DFT results

Calculations on Lu5In3 in P63/mcm with optB88-vdW yield a unit-cell volume of 426.9 Å³ and a number of formula units Z of 2.
Calculations on NaSr4B3N6 in Im-3m with r2SCAN meta-GGA yield a unit-cell volume (Z = 2) of 427.8 Å³.
Calculations on TaVNi6 in Cmmm with HSE06 hybrid DFT yield a unit-cell volume (16 atoms) of 182.1 Å³.
Calculations on α-cristobalite SiO2 with non-SCC DFTB (tight binding) yield a unit-cell volume (12 atoms) of 162.3 Å³.
With DFT (PBEsol), we obtain for Li9Mg2CoO3 in P-3m1 a unit-cell volume of 188.8 Å³ and a number of atoms in the cell of 15.
Calculations on ZnBiAsSe in R3m with r2SCAN meta-GGA yield a unit-cell volume (hexagonal axes, 12 atoms) of 356.1 Å³.
With r2SCAN meta-GGA, we obtain for Rb2LiIrI4Br2 in C2/m a unit-cell volume (20 atoms) of 714.0 Å³.
Calculations on LiFe2OF5 in Pc with PBE+U yield a unit-cell volume of 204.5 Å³, a number of atoms in the cell of 18 and a volume per atom of 11.36 Å³.
With rev-vdW-DF2, we obtain for Y2SiI2 in R-3m a unit-cell volume (hexagonal axes) of 476.2 Å³ and a number of atoms in the cell of 15.
With PET-OMat-S+D3(BJ) (machine-learned potential), we obtain for Sc2VAsO8 in I-4m2 a unit-cell volume of 284.6 Å³ and a number of formula units Z of 2.
Calculations on La4Bi2Sb in I-42d with r2SCAN+rVV10 yield a unit-cell volume of 941.1 Å³, a number of formula units Z of 4 and a volume per atom of 33.61 Å³.
With r2SCAN meta-GGA, we obtain for La5Ni6In11 in Cmmm a unit-cell volume of 966.2 Å³ and a number of formula units Z of 2.
With DFT (PBEsol), we obtain for Hg2Zn4TeSSe4 in C2 a unit-cell volume of 591.3 Å³, a number of formula units Z of 2 and a volume per atom of 24.64 Å³.
Calculations on TiWCoPt in Pmmm with MACE-MPA-0 (machine-learned potential) yield a unit-cell volume of 57.36 Å³ and a number of atoms in the cell of 4.
With DFT (PBEsol), we obtain for Fe2Co in P-3m1 a unit-cell volume of 66.10 Å³, a number of formula units Z of 2 and a volume per atom of 11.02 Å³.
With DFT (PBEsol), we obtain for Ga2Al3As5 in Cm a unit-cell volume of 455.6 Å³ and a number of atoms in the cell of 20.